| compound | symmetry | method | result |
|---|---|---|---|
| DyIBr2 | C2/m | r2SCAN+rVV10 | conventional cell volume 594.6 Å³; number of atoms in the cell 16 |
| Ga3Al2P5 | Imm2 | PET-OMAD-S (machine-learned potential) | conventional cell volume 405.1 Å³; number of formula units Z 2; volume per atom 20.26 Å³ |